Q: What does PBE give for orthorhombic ordered Mg0.6Zn0.4O (Immm, No. 71)?
A: The cell volume V is 196.8 Å³ and the number of atoms in the cell is 20.